DFT results

[HSE06 hybrid DFT] Rb4RhO4 (space group C2/m): unit-cell volume = 389.3 Å³, number of formula units Z = 2, volume per atom = 21.63 Å³
[optB86b-vdW] hexagonal SnBaTe (space group P-6m2, hexagonal): unit-cell volume (3 atoms) = 104.9 Å³, volume per atom = 34.98 Å³
[DFT (PBEsol)] cubic SnMg8Ge3 (space group Pm-3m, cubic): unit-cell volume (12 atoms) = 269.2 Å³
[r2SCAN meta-GGA] monoclinic Pd2Nd2Ca (space group C2/m, monoclinic): unit-cell volume (Z = 4) = 534.4 Å³
[r2SCAN+rVV10] triclinic C8H16CuN8Pt (space group P-1, triclinic): unit-cell volume = 326.4 Å³, number of formula units Z = 1
[DFT (PBEsol)] tetragonal FeBa2F6 (space group I4/mmm, tetragonal): unit-cell volume (18 atoms) = 268.7 Å³
[r2SCAN meta-GGA] monoclinic Zr6CN3 (space group C2, monoclinic): unit-cell volume (20 atoms) = 298.9 Å³, volume per atom = 14.94 Å³
[DFT-LDA] rhombohedral CdAu (space group R-3m, rhombohedral): unit-cell volume (hexagonal axes) = 106.2 Å³, number of formula units Z = 3, volume per atom = 17.69 Å³
[r2SCAN+rVV10] triclinic BeH3BO4 (space group P1, triclinic): unit-cell volume = 61.29 Å³, number of formula units Z = 1, volume per atom = 6.810 Å³
[r2SCAN+D3(BJ)-ATM] monoclinic HgBa2O2Cl2 (space group C2/m, monoclinic): unit-cell volume (14 atoms) = 343.7 Å³
[r2SCAN+rVV10] orthorhombic NbSrO2N (space group Ima2, orthorhombic): unit-cell volume = 266.0 Å³, number of atoms in the cell = 20, volume per atom = 13.30 Å³
[DFT (PBE)] Al2PAs (space group P-4m2): unit-cell volume = 177.7 Å³, number of formula units Z = 2, volume per atom = 22.21 Å³
[DFT (PBEsol)] monoclinic PdCoZr4P2 (space group Pm, monoclinic): unit-cell volume = 135.3 Å³, number of atoms in the cell = 8
[DFT (PBEsol)] rhombohedral Ga3AuZr2 (space group R-3m, rhombohedral): unit-cell volume (hexagonal axes) = 307.5 Å³, number of formula units Z = 3
[r2SCAN+rVV10] Tl2HgBr4 (space group Pbam): unit-cell volume = 460.3 Å³, number of atoms in the cell = 14
[GFN1-xTB (tight binding)] orthorhombic PbSi5C2 (space group Amm2, orthorhombic): unit-cell volume (16 atoms) = 273.9 Å³
[DFT (PBEsol)] CuAgMgSiSe2Te2 (space group C2): unit-cell volume = 411.7 Å³, number of atoms in the cell = 16, volume per atom = 25.73 Å³
[r2SCAN meta-GGA] cubic La2CaO4 (space group Fd-3m, cubic): unit-cell volume = 1043 Å³, number of atoms in the cell = 56, volume per atom = 18.63 Å³
[r2SCAN meta-GGA] Ba3Ga2GeSi (space group Imm2): unit-cell volume (14 atoms) = 432.7 Å³
[r2SCAN meta-GGA] orthorhombic RuSrO3 (space group Imma, orthorhombic): unit-cell volume = 242.6 Å³, number of atoms in the cell = 20
[r2SCAN meta-GGA] trigonal CaBa2S3 (space group P-3m1, trigonal): unit-cell volume = 177.6 Å³, number of formula units Z = 1, volume per atom = 29.60 Å³
[DFT-LDA] trigonal Sn2AuPd2 (space group P3m1, trigonal): unit-cell volume = 93.20 Å³, number of formula units Z = 1, volume per atom = 18.64 Å³
[PET-OMat-S+D3(BJ) (machine-learned potential)] monoclinic NbKO3 (space group C2/m, monoclinic): unit-cell volume = 321.9 Å³, number of formula units Z = 4
[r2SCAN+rVV10] monoclinic AuSbO2 (space group P21/c, monoclinic): unit-cell volume (Z = 16) = 944.6 Å³